Computed values

[r²SCAN+rVV10] amorphous Si0.94La0.06O1.09N0.59 (remark: a learned potential made the glass; this method failed its lab check; its conductivities tend to be low): κAF(300 K) = 0.967 W/m·K, coefficient of thermal diffusivity at 300 K = 0.529 mm²/s
[r²SCAN with HSE06 band edges] Al2As4Ca3 in C2/c, Si substituting for Al (SiAl): zero-phonon line (ZPL) for hole capture at q = 0 = 1.34 eV, dFC (hole capture, initial charge state 0) = 0.28 eV, mean energy of the phonons coupled to hole capture by a centre of charge 0 = 23 meV, lower limit of the Huang-Rhys parameter for hole capture at q = 0 = 11.9, classical barrier ΔEb for non-radiative hole capture in the 0 charge state = 1.01 eV, luminescence peak if a centre of charge 0 captures a hole radiatively = 1.06 eV
[r²SCAN+rVV10] As2O5 in C2/c, (11-2) surface: surface energy per unit area = 0.92 J m⁻²
[r²SCAN+U+rVV10] CsVI3 in P63/mmc, at 300 K: phonon frequency below which 50% of the heat is carried = 31 cm^-1, phonon frequency below which 90% of the heat is carried = 100 cm^-1
[r²SCAN+SOC] LaP5 in P2_1/m (remark: The undoped crystal's own electrons and holes change the coefficient by 10 μV/K or more up to 10¹⁸ per cm³ at 300 K, up to 10¹⁹ at 600 K and up to 10²⁰ at 900 K, and the second set's often at heavier doping and lower temperature too. Those values, of which some even have their sign reversed, hang on the gap, and on giving electrons and holes the same relaxation time. r2SCAN usually makes a gap too narrow. HSE06 gives these bands a gap of 0.61 eV): intrinsic Seebeck coefficient along the direction of highest electrical conductivity at 300 K = -9 uV/K, intrinsic Seebeck coefficient along the direction of highest electrical conductivity at 600 K = -56 uV/K, intrinsic Seebeck coefficient along the direction of highest electrical conductivity at 900 K = -60 uV/K, S (undoped, second-best conducting axis, 300 K) = 148 uV/K, S (undoped, second-best conducting axis, 600 K) = 70 uV/K, S (undoped, second-best conducting axis, 900 K) = 41 uV/K
[DFT-PBEsol] Ga5P3Se3 in Pmm2: V/N = 22.0 Å^3/atom
[DFT-r2SCAN] Ga3Mg4Ni in Pmm2: elastic modulus c11 = 64.3 GPa, elastic modulus c12 = 47.3 GPa, elastic modulus c13 = 37.1 GPa, elastic modulus c22 = 134 GPa, elastic modulus c23 = 44.0 GPa, elastic modulus c33 = 129 GPa
[r²SCAN+rVV10 with HSE06 band edges] Pnma SrCaSi(001) on F-43m InP(111)B: valence band offset (film relative to the substrate) = 0.756 eV, conduction band offset (film relative to the substrate) = 0.215 eV
[r²SCAN+rVV10] AmBrCl in Pnma: conduction-band effective mass = 0.60 mₑ
[DFT-r2SCAN] CrS2Sb in P2_1/m (remark: has imaginary modes): most imaginary phonon frequency = -33 cm^-1, phonon cutoff frequency = 373 cm^-1
[DFT-r2SCAN] AuLaMg2Sn in I4mm: resistivity ρa at T = 300 K = 24 uOhm cm, c-axis resistivity at 300 K = 59 uOhm cm
[r²SCAN+U] Cr2O9Sr3Zr in C2: E_form = -2.97 eV per atom
[DFT-r2SCAN] MgS in R3m, T/K = 600: a-axis lattice thermal conductivity = 15 W/m·K, lattice thermal conductivity κl in the b direction = 15 W/m·K, LTC along the c-axis = 13 W/m·K
[r²SCAN+U] CuFe3Mn2O24P6 in P1: per-atom electron population of the occupied Cu(3d) states = 8.9, occupied Cu 3d band center relative to the valence band maximum = -4.84 eV, per-atom electron population of the occupied Mn(3d) states = 4.8, occupied Mn 3d band center relative to the valence band maximum = -3.86 eV, per-atom electron population of the occupied Fe(3d) states = 5.6, occupied Fe 3d band center relative to the valence band maximum = -5.76 eV
[DFT-r2SCAN] NaSr2AcO4 in P2/m: average Bader charge of Na = 0.86 e, average Bader charge of Sr = 1.54 e, average Bader charge of Ac = 2.14 e, average Bader charge of O = -1.52 e
[DFT-r2SCAN] As2La4O3S6 in Iba2: Fröhlich coupling constant α for electrons = 2.09, e⁻ polaron binding energy = 87 meV, polaron-renormalized electron effective mass = 1.4 mₑ, hole Fröhlich coupling constant = 2.73, hole polaron binding energy = 115 meV, h⁺ polaron eff. mass = 2.9 mₑ
[DFT-r2SCAN] BaSi4Sr in Pnma: vibrational free energy at 50 K = 35 meV atom⁻¹, vibrational free energy at 100 K = 30 meV atom⁻¹, vibrational free energy at 200 K = 10 meV atom⁻¹, vibrational free energy at 298 K = -21 meV atom⁻¹, vibrational free energy at 600 K = -157 meV atom⁻¹, vibrational free energy at 1000 K = -396 meV atom⁻¹
[DFT-r2SCAN] LaSc2Mg in P4mm: real part of the dielectric constant at a wavelength of 633 nm = -8.4, ε″(633 nm) = 17
[r²SCAN with HSE06 band edges] Al2MgN4Si in I-42m, Al vacancy (VAl): number of unpaired electrons in the -2 charge state = 1, number of unpaired electrons in the -3 charge state = 0.00
[DFT-PBEsol] GaLa4Zn2 in R-3m: B0 = 43 GPa
[r²SCAN+rVV10] H4I3N in Pnma: per-atom electron population of the occupied N(2p) states = 4.2, occupied N 2p band center relative to the valence band maximum = -8.78 eV, per-atom electron population of the occupied H(1s) states = 0.5, occupied H 1s band center relative to the valence band maximum = -8.79 eV, per-atom electron population of the occupied I(5p) states = 5.2, occupied I 5p band center relative to the valence band maximum = -1.44 eV
[r²SCAN+rVV10] C16H17NO3 in P-1: electric field gradient (EFG) Vzz at nitrogen nuclei = -7.05 ×10²¹ V/m², nitrogen electric field gradient (EFG) asymmetry parameter = 0.27, magnitude of the N quadrupole coupling constant = 3.48 MHz, highest pure quadrupole resonance frequency of nitrogen = 2.85 MHz
[DFT-r2SCAN] Na2AgNpSe4 in P2/m, 237Np Mössbauer spectrum: Np Mössbauer isomer shift with respect to NpAl2 = -1 mm/s
[r²SCAN+U] Cr2GeO6Zn in R3: barrier height for polarisation switching, upper bound = 155 meV atom⁻¹, polar double-well depth (upper bound) = 116 meV atom⁻¹, intrinsic coercive field Ec (upper bound) = 43.2 MV/cm, nonpolar reference energy per atom above the polar state = 155 meV atom⁻¹
[DFT-r2SCAN] RhSn2 on c-BN(001): interface energy per unit area = 4.63 J m⁻²
[r²SCAN+rVV10] CaPdSrZn in R3m: E_form = -0.44 eV per atom
[r²SCAN+U] MnO3Pr in Pnma: closest Mn–O contact distance = 1.92 Å, closest Pr–O contact distance = 2.40 Å
[DD-RSH-CAM with spin-orbit coupling] BiCaO6SrY in P-1: calculated energy band gap = 5.20 eV
[DFT-r2SCAN] wurtzite AlN, under +4.5% shear between [1-100] and [11-20] (remark: doubtful: the result may have an error that comes from the set-up or the analysis): reciprocal of the direction-averaged inverse hole effective mass = 0.744 mₑ
[DFT-r2SCAN] Mo3Ti5 in Pmm2: E_form = -0.04 eV per atom
[DFT-r2SCAN] Ba5Sr4 in I4/mmm: electronic density of states at the Fermi level N(EF) = 1.01 per eV per atom
[r²SCAN+rVV10] Ba2SrTe2 in P4/mbm: magnitude of the Sr quadrupole coupling constant = 38.8 MHz, highest pure quadrupole resonance frequency of strontium = 6.46 MHz, electric field gradient (EFG) Vzz at tellurium nuclei = -4.88 ×10²¹ V/m², tellurium electric field gradient (EFG) asymmetry parameter = 0.61